First-principles data

Compound	Symmetry	System	Functional	Remark	Result
Si1 Ta1 V1	Pnma	-	r2SCAN meta-GGA	-	elastic constant (C44) 155 GPa; elastic constant (C55) 123 GPa; elastic constant (C66) 186 GPa
CH	P-3m1	-	r2SCAN+rVV10	-	shear modulus 71 GPa; Young's modulus 165 GPa
wülfingite (Zn(OH)2)	-	-	r2SCAN meta-GGA	signs depend on the cell's orientation	piezoelectric strain coefficient (d14) 0.4 pC/N; piezoelectric strain coefficient (d25) 0.2 pC/N; piezoelectric strain coefficient (d36) 6.5 pC/N
O9 P2 Te2	Cc	oxygen interstitial (O(i))	HSE06 hybrid DFT	-	transition level above valence band (+1/0) 0.83 eV; transition level below conduction band (+1/0) 4.24 eV; transition level above valence band (0/-2) 2.64 eV; transition level below conduction band (0/-2) 2.43 eV
TaNb2WS8	R3m	Se substituting for S (site 5 of 8), 1 in 24	optB88-vdW	doubtful: it includes the strain energy of another functional's geometry	substitution energy 0.91 eV
Cu4Hg2SiGeS8	Pm	-1% uniaxial strain along [100]	HSE06 hybrid DFT	-	calculated band gap 1.48 eV
glassy W/Ga-doped ZnO (14 cation % W and 9 cation % Ga)	-	-	r2SCAN+rVV10	a learned potential made the glass	density 5.96 g/cm³
Ge1 O3 Sn1	R-3	ultrathin sheet, 1 ML	r2SCAN meta-GGA	-	surface ionization energy 5.91 eV